## tetragonal VCrMn (I4mm, No. 107)
r²SCAN results
formation energy: -0.12 eV/atom

## Ba2LaAlTe5 (Cmc21)
r2SCAN+rVV10 results
root-mean-square displacement of barium atoms along a at 298 K: 0.105 Å
RMS atomic displacement (Ba, b axis, 298 K): 0.141 Å
rms thermal displacement of Ba atoms parallel to c at 298 K: 0.126 Å
root-mean-square displacement of lanthanum atoms along a at 298 K: 0.099 Å
RMS atomic displacement (La, b axis, 298 K): 0.124 Å
rms thermal displacement of La atoms parallel to c at 298 K: 0.118 Å